Simulation summary

Formula; Symmetry; Functional; Result
ScAl3O6; Pm; MACE-MPA-0 (machine-learned potential); unit cell volume (Z = 1) 107.2 Å³
Y6LuGaO; F-43m; r²SCAN; "cell volume V 944.2 Å³; number of atoms in the cell 36; volume per atom 26.23 Å³"
ZnTe; F-43m; r²SCAN; "unit cell volume 228.5 Å³; number of formula units Z 4; volume per atom 28.56 Å³"
ScGeTe3; R-3; r2SCAN+rVV10; "unit cell volume (hexagonal axes) 930.6 Å³; number of formula units Z 6"